BeHg3S4 (I-42m) by HSE06 hybrid DFT -> formation enthalpy -0.5 eV atom⁻¹
FrLi3Te2 (C2/m) by r2SCAN+rVV10 -> formation enthalpy -1.2 eV atom⁻¹